{"compound": "NiYSi3", "space_group": "Cmmm, #65", "method": "r2SCAN, harmonic, at constant volume", "CV(298 K) from r2SCAN harmonic phonons [J/(mol K)]": 109.0}
{"compound": "rock-salt YN", "method": "self-consistent phonons (a learned potential corrected by r2SCAN, on DFT's structure as the potential relaxed it when warm)", "S_vib (600 K, SCPH, r2SCAN-corrected MLIP) [J/(mol K)]": 73.0, "SCPH phonon free energy at 600 K using a machine-learned potential corrected to r2SCAN [meV per atom]": -65.5, "SCPH volume V at T = 600 K with an interatomic potential corrected to the r2SCAN level [A^3/atom]": 14.91, "degree of anharmonicity at 600 K (SCPH, machine-learned potential corrected to r2SCAN)": 0.23}
{"compound": "HfMgSc3", "space_group": "P2_1/m, #11", "method": "r2SCAN meta-GGA", "distance to the convex hull [meV per atom]": 63, "E_coh per atom [eV atom⁻¹]": 3.99, "density of states at the Fermi level [per eV per atom]": 1.01, "bare linear specific-heat coefficient γb [mJ/(mol K²)]": 11.90, "calculated density [g cm⁻³]": 4.73, "E_form (SOC) [eV atom⁻¹]": 0.043}
{"compound": "CrP", "space_group": "Cmcm", "method": "PBEsol+DMFT", "Sommerfeld coefficient γ [mJ/(mol K²)]": 6.232}
{"compound": "TiZrAs", "space_group": "I4/mmm, #139", "method": "r2SCAN meta-GGA", "CV at 50 K [J/(mol K)]": 12.3, "CV at 100 K [J/(mol K)]": 39.6, "CV at 200 K [J/(mol K)]": 62.4, "CV at 298 K [J/(mol K)]": 68.7, "CV at 600 K [J/(mol K)]": 73.2, "CV at 1000 K [J/(mol K)]": 74.4}
{"compound": "CuAu-ordered GaCuSe2", "method": "PET-OMAD-S (machine-learned potential)", "frequency of the lowest Γ-point optical mode (negative values denote imaginary frequencies) [cm-1]": 65.87, "linear CTE α_avg (300 K) [10⁻⁶/K]": 7.525, "Grüneisen parameter at 300 K": 0.829, "molar heat capacity at constant pressure and 300 K [J/(mol K)]": 95.16, "S(298.15 K) [J/(mol K)]": 146.88, "lab value": "GaCuSe2 (chalcopyrite, I-42d): linear thermal expansion coefficient = 5 10⁻⁶/K (along c)"}
{"compound": "ordered BaSn0.5Ge1.5", "space_group": "Fmmm, #69", "method": "r2SCAN meta-GGA", "distance to the convex hull [meV per atom]": 103, "E_coh per atom [eV atom⁻¹]": 3.71, "density of states at the Fermi level [per eV per atom]": 0.43, "bare linear specific-heat coefficient γb [mJ/(mol K²)]": 3.06, "calculated density [g cm⁻³]": 5.50, "E_form (SOC) [eV atom⁻¹]": -0.546}
{"compound": "IrCo2Ti3", "space_group": "P4/mmm, #123", "method": "r2SCAN meta-GGA", "distance to the convex hull [meV per atom]": 24, "E_coh per atom [eV atom⁻¹]": 5.71, "density of states at the Fermi level [per eV per atom]": 0.65, "bare linear specific-heat coefficient γb [mJ/(mol K²)]": 9.12, "calculated density [g cm⁻³]": 9.05, "E_form (SOC) [eV atom⁻¹]": -0.600}